Simulation summary

Formula & Space group & Functional & Result \\
\hline
SbBPAs & R3m & r2SCAN+D3(BJ) & volume of the unit cell (hexagonal axes) 220.7 Å³; number of formula units Z 3 \\
Ag3TcI2F6 & P-1 & r2SCAN & unit cell volume 467.8 Å³; number of atoms in the cell 24 \\
MgZn3Te4 & R3m & PBEsol & unit cell volume (hexagonal axes) 700.8 Å³; number of formula units Z 3 \\
Au2Pt7 & P-31m & AM05 & unit cell volume 137.7 Å³; number of formula units Z 1 \\
PdSe2 & Pnnm & r2SCAN & unit cell volume 124.8 Å³; number of atoms in the cell 6; volume per atom 20.79 Å³ \\
InAl2NSb2 & Cm & HSE03 & unit-cell volume 277.1 Å³; number of atoms in the cell 12 \\
dimorphite (As4S3) & - & r2SCAN+rVV10 & cell volume V 741.4 Å³; number of formula units Z 4 \\
In2VTe4 & P-3m1 & r2SCAN+rVV10 & volume of the unit cell 230.7 Å³; number of formula units Z 1 \\
rock-salt CsF & Fm-3m & PET-OMAD-S (machine-learned potential) & cell volume V 210.2 Å³; number of formula units Z 4 \\
CoAgNi2Ge4 & Pm & MACE-MPA-0 (machine-learned potential) & unit cell volume (Z = 1) 118.5 Å³ \\
Mn2Th3Ge2O4 & I4/mmm & r2SCAN & unit cell volume 370.7 Å³; number of formula units Z 2 \\
In5AlP6 & Pmm2 & PET-OMAD-S (machine-learned potential) & unit cell volume (Z = 1) 293.8 Å³; volume per atom 24.48 Å³ \\
ZrTiO4 & P-4m2 & PBE & cell volume 64.85 Å³; number of atoms in the cell 6 \\
WIrCoAl & P4mm & PBE & unit cell volume (Z = 1) 53.66 Å³; volume per atom 13.41 Å³ \\
ZrTi3O8 & Cmmm & rigid-ion Morse (force field) & cell volume 265.0 Å³; number of formula units Z 2 \\
TaNb4N5 & Amm2 & MACE-MPA-0 (machine-learned potential) & unit cell volume 218.4 Å³; number of formula units Z 2 \\
TaGeSi & P3212 & PBEsol & unit-cell volume (Z = 3) 136.6 Å³; volume per atom 15.17 Å³ \\
NdPaN2Se & P2/m & r2SCAN & unit cell volume 190.2 Å³; number of formula units Z 2 \\
MgSr2Sb2 & P-3m1 & PET-OMAD-S (machine-learned potential) & unit-cell volume (Z = 1) 167.1 Å³ \\
double perovskite Sr2MgWO6 & I4/m & PBE & volume of the unit cell (20 atoms) 254.1 Å³ \\
Al2Ru & Fm-3m & LDA & cell volume (12 atoms) 191.9 Å³; volume per atom 15.99 Å³ \\
Ga3AlP2Sb2 & P3m1 & OFR2 & cell volume 192.9 Å³; number of atoms in the cell 8 \\
Li7Ti10Ni10Al11 & P-4m2 & r2SCAN & cell volume V (38 atoms) 506.2 Å³ \\
Ba2Ag2Al & Immm & r2SCAN & unit cell volume (10 atoms) 305.9 Å³; volume per atom 30.59 Å³ \\